First-principles data

compound  symmetry  method  remark  result
InAlN2  P3m1, No. 156  DFT (r2SCAN)  -  unit cell volume 51.74 Å³; number of formula units Z 1
MgZnAl  I4mm, No. 107  SCAN  -  cell volume 101.1 Å³; number of formula units Z 2
AuBe  P213  DFT (r2SCAN)  -  unit cell volume 103.0 Å³; number of atoms in the cell 8
YGa3N4  R3m  hybrid DFT (HSE06)  -  unit cell volume (hexagonal axes) 310.0 Å³; number of formula units Z 3; volume per atom 12.92 Å³
Pt5Co2Sn  I4/mmm  DFT (PBEsol)  -  unit-cell volume 232.5 Å³; number of formula units Z 2
V5MnFe4  P4/mmm, No. 123  DFT (r2SCAN)  doubtful  unit cell volume (10 atoms) 128.9 Å³
Fe6NiIrAl8  I4/mmm  DFT (PBEsol)  -  volume of the unit cell 376.9 Å³; number of atoms in the cell 32
CdMnSn  P4/nmm, No. 129  r²SCAN+rVV10  not the ground state  unit cell volume (6 atoms) 127.1 Å³; volume per atom 21.18 Å³
NiFeTa4O12  Cmmm  r²SCAN+U  -  cell volume V (Z = 2) 413.3 Å³; volume per atom 11.48 Å³
Sn24Ge7VTe32  R3m, No. 160  r²SCAN+rVV10  -  cell volume V (hexagonal axes) 5954 Å³; number of formula units Z 3
Rb2CaCl2I2  I4/mmm, No. 139  SevenNet-0 (machine-learned potential)  -  cell volume (14 atoms) 552.0 Å³
MoWO5  Amm2  DFT (LDA)  -  volume of the conventional unit cell (Z = 2) 180.5 Å³